Formula, Space group, Case, Method, Remark, Result
brannerite-type ZnV2O6, C2/m, V on Zn's site, r²SCAN with HSE06 band edges, -, (3+/2+) level relative to the valence band maximum 1.70 eV; (3+/2+) level's depth below the conduction band minimum 2.12 eV; (2+/+) level relative to the valence band maximum 1.97 eV; (2+/+) level's depth below the conduction band minimum 1.84 eV; (+/0) level relative to the valence band maximum 2.83 eV; (+/0) level's depth below the conduction band minimum 0.99 eV
MgAl2O4 spinel, Fd-3m, F on O's site, r²SCAN with HSE06 band edges, further charges may be stable, (+/−) level relative to the valence band maximum 6.96 eV; (+/−) level's depth below the conduction band minimum 0.22 eV
KScO2, R-3m, H_i defect, r²SCAN with HSE06 band edges, -, (+/−) level relative to the valence band maximum 3.77 eV; (+/−) level's depth below the conduction band minimum 1.59 eV
Sr3B2S6, C2/c, interstitial Sr, r²SCAN with HSE06 band edges, further charges may be stable, (2+/+) level relative to the valence band maximum 2.05 eV; (2+/+) level's depth below the conduction band minimum 1.25 eV; (+/0) level relative to the valence band maximum 2.67 eV; (+/0) level's depth below the conduction band minimum 0.63 eV